{"compound": "AlZn4Ti5", "space_group": "P4/mmm", "method": "PBEsol", "unit cell volume (Z = 1) [Å³]": 150.0}
{"compound": "AlMg4Ba2Ge3", "space_group": "P-4m2", "method": "r²SCAN", "cell volume V [Å³]": 251.3, "number of atoms in the cell": 10}
{"compound": "MgCdO2", "space_group": "I-42d", "method": "PBEsol", "unit cell volume [Å³]": 220.9, "number of atoms in the cell": 16}
{"compound": "β-Ti", "method": "PBE", "conventional cell volume (2 atoms) [Å³]": 34.51}
{"compound": "GaFeIr2", "space_group": "P4_2/mmc", "method": "r²SCAN", "cell volume [Å³]": 218.1, "number of atoms in the cell": 16}
{"compound": "Ca2RuGa3", "space_group": "P63/mmc", "method": "r²SCAN", "unit-cell volume [Å³]": 229.8, "number of formula units Z": 2}
{"compound": "La3RhAl3Sn2", "space_group": "P-62m", "method": "PET-MAD-S 1.6 (machine-learned potential)", "unit cell volume (Z = 1) [Å³]": 223.3}
{"compound": "Al3Pt2Si", "space_group": "Pn-3m", "method": "r²SCAN", "unit-cell volume (Z = 2) [Å³]": 199.9}
{"compound": "NiPrGe", "space_group": "I4_1md", "method": "PBEsol", "volume of the unit cell (Z = 4) [Å³]": 238.9}
{"compound": "GeBiSbTe4", "space_group": "R3m", "method": "r2SCAN+rVV10", "volume of the conventional unit cell (hexagonal axes) [Å³]": 668.4, "number of atoms in the cell": 21, "volume per atom [Å³]": 31.83}
{"compound": "Pd3TaTi2Si2Ge", "space_group": "Pm", "method": "SevenNet-0 (machine-learned potential)", "volume of the conventional unit cell (Z = 1) [Å³]": 137.8}
{"compound": "InPdMgSb3", "space_group": "P4/nmm", "method": "r2SCAN+rVV10", "conventional cell volume [Å³]": 286.3, "number of atoms in the cell": 12}